crystal; symmetry; method; result
rhombohedral Ag6BiSbO8; R3, no. 146; r2SCAN meta-GGA; conventional cell volume (hexagonal axes, 48 atoms) 701.6 Å³
hexagonal Cu4In; P-6m2, no. 187; GGA-PBEsol; "conventional cell volume 137.4 Å³; number of atoms in the cell 10; volume per atom 13.74 Å³"
cubic SrAu5; F-43m, no. 216; GGA-PBEsol; "conventional cell volume 476.3 Å³; number of formula units Z 4"
tetragonal Si3CGe2; I-4m2, no. 119; DFT-LDA; conventional cell volume (12 atoms) 202.3 Å³
ZrPd6Ge3Si3; P-6m2; PET-OMat-S (machine-learned potential); "conventional cell volume 210.9 Å³; number of formula units Z 1"
cubic Y3ScSb4; Pm-3m, no. 221; r2SCAN+rVV10; "conventional cell volume 228.6 Å³; number of atoms in the cell 8"
chalcopyrite MgSnP2; -; MACE-MPA-0 (machine-learned potential); "conventional cell volume 402.6 Å³; number of formula units Z 4"
tetragonal YMgPt2Sb2; P-4m2, no. 115; PET-OMAD-S (machine-learned potential); "conventional cell volume 132.3 Å³; number of formula units Z 1"
NbNi7; P-6m2; GGA-PBEsol; conventional cell volume (8 atoms) 89.16 Å³
trigonal ZnS (zinc sulphide); P3m1, no. 156; Stillinger-Weber (force field); conventional cell volume (44 atoms) 868.9 Å³
TiPtSi; Pnma; PET-OMAD-S (machine-learned potential); "conventional cell volume 174.4 Å³; number of formula units Z 4"
tetragonal VPd2Zn; P4/mmm, no. 123; r2SCAN meta-GGA; conventional cell volume (4 atoms) 55.62 Å³